Calculated properties

r2SCAN run on La2 Li1 O6 V1 in P-1, 600 K finished: median velocity of phonons carrying heat along the best-conducting direction = 2.0 km/s, median τph (heat carriers, highest-κ direction) = 2.3 ps